{"compound": "Br8 Ca1 Ce1 Li2", "space_group": "P1̄, #2", "method": "r2SCAN+rVV10 shifted to the HSE06 gap", "calculated onset above band gap [eV]": 0.15, "onset of direct absorption at 10 per μm [eV]": 2.79, "direct absorption at 589 nm [per μm]": 0.00, "efficiency of an ideal solar cell 0.5 μm thick by direct absorption [%]": 13.4}
{"compound": "Ba2AgTeO6", "space_group": "I4/m", "method": "r2SCAN shifted to the HSE06 gap", "calculated onset above band gap [eV]": 0.10, "onset of direct absorption at 10 per μm [eV]": 1.65, "direct absorption at 589 nm [per μm]": 14, "efficiency of an ideal solar cell 0.5 μm thick by direct absorption [%]": 28.0}
{"compound": "Ag1 Rb1 Se3", "space_group": "C2/c, #15", "method": "r2SCAN+rVV10 shifted to the HSE06 gap", "calculated onset above band gap [eV]": 0.57, "onset of direct absorption at 10 per μm [eV]": 1.84, "direct absorption at 589 nm [per μm]": 11, "efficiency of an ideal solar cell 0.5 μm thick by direct absorption [%]": 17.1}
{"compound": "Cs3La2ErTe6", "space_group": "C2/m", "method": "r2SCAN+rVV10 shifted to the HSE06 gap", "remark": "4f levels left out", "calculated onset above band gap [eV]": 0.60, "onset of direct absorption at 10 per μm [eV]": 2.82, "direct absorption at 589 nm [per μm]": 0.00, "efficiency of an ideal solar cell 0.5 μm thick by direct absorption [%]": 6.7}
{"compound": "Ba1 O6 Rh1 Ta1", "space_group": "P312, #149", "method": "r2SCAN shifted to the HSE06 gap", "calculated onset above band gap [eV]": 0.04, "onset of direct absorption at 10 per μm [eV]": 1.40, "efficiency of an ideal solar cell 0.5 μm thick by direct absorption [%]": 32.0}
{"compound": "Na3 O6 Sr2 W1", "space_group": "C2/m, #12", "method": "r2SCAN+U shifted to the HSE06 gap", "calculated onset above band gap [eV]": 0.24, "onset of direct absorption at 10 per μm [eV]": 4.39, "direct absorption at 589 nm [per μm]": 1.0, "efficiency of an ideal solar cell 0.5 μm thick by direct absorption [%]": 8.4}
{"compound": "Rb2ReI4Br2", "space_group": "C2/m", "method": "r2SCAN+rVV10 shifted to the HSE06 gap", "calculated onset above band gap [eV]": 0.25, "onset of direct absorption at 10 per μm [eV]": 2.60, "direct absorption at 589 nm [per μm]": 0.00, "efficiency of an ideal solar cell 0.5 μm thick by direct absorption [%]": 11.8}
{"compound": "As1 Bi1 O1 Sr4", "space_group": "I4mm, #107", "method": "r2SCAN+rVV10 shifted to the HSE06 gap", "calculated onset above band gap [eV]": 0.07, "onset of direct absorption at 10 per μm [eV]": 2.31, "direct absorption at 589 nm [per μm]": 6.5, "efficiency of an ideal solar cell 0.5 μm thick by direct absorption [%]": 26.7}
{"compound": "Ag2 Ba1 S4 Sn1", "space_group": "I222, #23", "method": "r2SCAN shifted to the HSE06 gap", "calculated onset above band gap [eV]": 1.40, "onset of direct absorption at 10 per μm [eV]": 3.24, "direct absorption at 589 nm [per μm]": 0.12, "efficiency of an ideal solar cell 0.5 μm thick by direct absorption [%]": 5.3}
{"compound": "F6 Li1 Pd1 Sr1", "space_group": "C2, #5", "method": "r2SCAN shifted to the HSE06 gap", "calculated onset above band gap [eV]": 0.05, "onset of direct absorption at 10 per μm [eV]": 5.76, "direct absorption at 589 nm [per μm]": 0.00, "efficiency of an ideal solar cell 0.5 μm thick by direct absorption [%]": 3.4}
{"compound": "La3MnWO6S3", "space_group": "P63/m", "method": "r2SCAN shifted to the HSE06 gap", "calculated onset above band gap [eV]": 0.02, "onset of direct absorption at 10 per μm [eV]": 0.85, "direct absorption at 589 nm [per μm]": 10, "efficiency of an ideal solar cell 0.5 μm thick by direct absorption [%]": 13.9}
{"compound": "Cu3TaTeSe3", "space_group": "R3m", "method": "r2SCAN shifted to the HSE06 gap", "calculated onset above band gap [eV]": 0.63, "onset of direct absorption at 10 per μm [eV]": 2.99, "direct absorption at 589 nm [per μm]": 0.00, "efficiency of an ideal solar cell 0.5 μm thick by direct absorption [%]": 5.2}
{"compound": "Bi1 S8 Tl4 Y3", "space_group": "R3̄m, #166", "method": "r2SCAN shifted to the HSE06 gap with spin–orbit coupling", "calculated onset above band gap [eV]": 0.78, "onset of direct absorption at 10 per μm [eV]": 2.35, "direct absorption at 589 nm [per μm]": 4.3, "efficiency of an ideal solar cell 0.5 μm thick by direct absorption [%]": 12.5}
{"compound": "Cs2NaAlBi2", "space_group": "Ibam", "method": "r2SCAN shifted to the HSE06 gap with spin–orbit coupling", "calculated onset above band gap [eV]": 0.26, "onset of direct absorption at 10 per μm [eV]": 1.69, "direct absorption at 589 nm [per μm]": 23, "efficiency of an ideal solar cell 0.5 μm thick by direct absorption [%]": 18.9}
{"compound": "Ho3 O7 Re1", "space_group": "C222₁, #20", "method": "r2SCAN shifted to the HSE06 gap", "remark": "4f levels left out", "calculated onset above band gap [eV]": 0.19, "onset of direct absorption at 10 per μm [eV]": 3.17, "direct absorption at 589 nm [per μm]": 1.7, "efficiency of an ideal solar cell 0.5 μm thick by direct absorption [%]": 16.0}
{"compound": "Na2TmSbSe4", "space_group": "P2/m", "method": "r2SCAN+rVV10 shifted to the HSE06 gap", "remark": "4f levels left out", "calculated onset above band gap [eV]": 0.30, "onset of direct absorption at 10 per μm [eV]": 2.63, "direct absorption at 589 nm [per μm]": 1.2, "efficiency of an ideal solar cell 0.5 μm thick by direct absorption [%]": 17.8}